DFT results

CaYCuTeSe2 [Cmcm], Mg on the Cu site, optimal growth conditions for forming the defect / r2SCAN+rVV10 with HSE06 band edges / formation energy at the VBM for charge state +1 0.41 eV / formation energy at the VBM for charge state 0 1.83 eV
rutile (titanium(IV) oxide), Ni on the Ti site, optimal growth conditions for forming the defect / r2SCAN with HSE06 band edges (remark: further charges may be stable) / formation energy at the VBM for charge state 0 1.71 eV / formation energy at the VBM for charge state -1 2.69 eV / formation energy at the VBM for charge state -2 3.88 eV / formation energy at the VBM for charge state -4 10.71 eV
Sr2ZnP2 [Cmc21], P on the Zn site, optimal growth conditions for forming the defect / r2SCAN+rVV10 with HSE06 band edges (remark: further charges may be stable) / formation energy at the VBM for charge state -3 5.23 eV
m-lanthanum orthoniobate, La monovacancy, optimal growth conditions for forming the defect / r2SCAN with HSE06 band edges / formation energy at the VBM for charge state +2 3.29 eV / formation energy at the VBM for charge state +1 4.59 eV / formation energy at the VBM for charge state -1 7.39 eV / formation energy at the VBM for charge state -3 9.96 eV
C6H5Cu2N5 [P21/c], S on N's site, site 4e at 0.29 0.06 0.78, in equilibrium with the phases into which the crystal would decompose / r2SCAN+rVV10 with HSE06 band edges (remark: further charges may be stable) / formation energy at the VBM for charge state 0 2.37 eV
Ba2YGaTe5 [Cmc21], interstitial H, in the growth that favours it most / r2SCAN+rVV10 with HSE06 band edges (remark: further charges may be stable) / formation energy at the VBM for charge state +1 0.84 eV / formation energy at the VBM for charge state -1 2.82 eV
Ca3Al2N4 [C2/c], N self-interstitial, optimal growth conditions for forming the defect / r2SCAN with HSE06 band edges / formation energy at the VBM for charge state 0 2.87 eV / formation energy at the VBM for charge state -1 4.62 eV / formation energy at the VBM for charge state -3 12.44 eV
lutetium digermanate [P-1], Co on the Lu site, Wyckoff 2i, x = 0.23, y = 0.45, z = 0.24, growth conditions giving the defect its lowest formation energy / r2SCAN with HSE06 band edges (remark: further charges may be stable) / formation energy at the VBM for charge state +1 0.70 eV / formation energy at the VBM for charge state 0 1.26 eV / formation energy at the VBM for charge state -1 3.50 eV / formation energy at the VBM for charge state -2 8.67 eV
B1 lead monotelluride, Te self-interstitial, optimal growth conditions for forming the defect / r2SCAN+rVV10 with HSE06 band edges (remark: further charges may be stable) / formation energy at the VBM for charge state +2 1.74 eV / formation energy at the VBM for charge state +1 1.96 eV / formation energy at the VBM for charge state 0 2.12 eV / formation energy at the VBM for charge state -2 4.64 eV
CdCON2H4Cl2 [P-1], In on Cd's site, in equilibrium with the phases into which the crystal would decompose / r2SCAN+rVV10 with HSE06 band edges (remark: further charges may be stable) / formation energy at the VBM for charge state +1 -1.91 eV / formation energy at the VBM for charge state 0 1.59 eV / formation energy at the VBM for charge state -1 4.97 eV
chalcopyrite cadmium silicon diarsenide, In on the Cd site, optimal growth conditions for forming the defect / r2SCAN with HSE06 band edges (remark: further charges may be stable) / formation energy at the VBM for charge state +1 -0.38 eV / formation energy at the VBM for charge state 0 1.05 eV / formation energy at the VBM for charge state -1 3.07 eV
Cd2TeSe [P-4m2], interstitial Se, in the growth that favours it most / r2SCAN+rVV10 with HSE06 band edges / formation energy at the VBM for charge state 0 1.51 eV / formation energy at the VBM for charge state -1 3.66 eV / formation energy at the VBM for charge state -2 5.20 eV
Lu2Ti4O11 [C2/c], Ti monovacancy, Wyckoff site 8f, x = 0.03, y = 0.48, z = 0.4, optimal growth conditions for forming this defect / r2SCAN with HSE06 band edges / formation energy at the VBM for charge state +2 3.52 eV / formation energy at the VBM for charge state +1 4.72 eV / formation energy at the VBM for charge state 0 5.94 eV / formation energy at the VBM for charge state -1 7.57 eV / formation energy at the VBM for charge state -2 9.57 eV / formation energy at the VBM for charge state -3 11.94 eV
AgAlO2 [P63/mmc], Ti on Al's site, in equilibrium with the phases into which the crystal would decompose / r2SCAN with HSE06 band edges (remark: further charges may be stable) / formation energy at the VBM for charge state 0 1.88 eV
Sr2Bi2O7 [Imma], interstitial Bi, in equilibrium with the phases into which the crystal would decompose / r2SCAN with HSE06 band edges (remark: further charges may be stable) / formation energy at the VBM for charge state +5 -2.88 eV / formation energy at the VBM for charge state +4 -2.05 eV / formation energy at the VBM for charge state +3 -1.05 eV / formation energy at the VBM for charge state +2 0.15 eV
Y3IrO6 [R-3], N on the O site, Wyckoff site 18f, x = 0.03, y = 0.2, z = 0.89, optimal growth conditions for forming this defect / r2SCAN with HSE06 band edges (remark: further charges may be stable) / formation energy at the VBM for charge state 0 3.57 eV / formation energy at the VBM for charge state -1 4.51 eV
ScInO3 [R-3], Sc on the In site, optimal growth conditions for forming the defect / r2SCAN with HSE06 band edges / formation energy at the VBM for charge state 0 0.05 eV
Cu2Al2Te3S [C2], F on the Te site, 2a (0, 0.73, 0), allowed μi giving the lowest defect ΔHf / r2SCAN+rVV10 with HSE06 band edges / formation energy at the VBM for charge state +1 1.50 eV / formation energy at the VBM for charge state 0 2.89 eV / formation energy at the VBM for charge state -1 3.92 eV
CdAs2 [I4122], P on As's site, in the growth that favours it most / r2SCAN+rVV10 with HSE06 band edges / formation energy at the VBM for charge state 0 0.10 eV
Ba3ZnON2 [P4/mmm], Ba monovacancy, 1a (0, 0, 0), allowed μi giving the lowest defect ΔHf / r2SCAN with HSE06 band edges / formation energy at the VBM for charge state 0 3.98 eV / formation energy at the VBM for charge state -1 3.99 eV / formation energy at the VBM for charge state -2 4.00 eV
magnesium metastannate [R3c], Nd on the Mg site, optimal growth conditions for forming the defect / r2SCAN with HSE06 band edges / formation energy at the VBM for charge state +1 -1.42 eV / formation energy at the VBM for charge state 0 2.68 eV
Zn2TeS [Cm], Zn monovacancy, 2a (0.23, 0, 0.75), allowed μi giving the lowest defect ΔHf / r2SCAN with HSE06 band edges / formation energy at the VBM for charge state +2 1.88 eV / formation energy at the VBM for charge state -1 2.13 eV / formation energy at the VBM for charge state -2 2.82 eV
Zn2MoO4(TeO3) [P21], Te monovacancy, optimal growth conditions for forming the defect / r2SCAN with HSE06 band edges (remark: further charges may be stable) / formation energy at the VBM for charge state -4 16.83 eV
wurtzite-kesterite Ag2ZnSiS4, Sr on the Ag site, 2a (0, 0.15, 0), allowed μi giving the lowest defect ΔHf / r2SCAN with HSE06 band edges (remark: further charges may be stable) / formation energy at the VBM for charge state +1 -0.25 eV / formation energy at the VBM for charge state 0 2.66 eV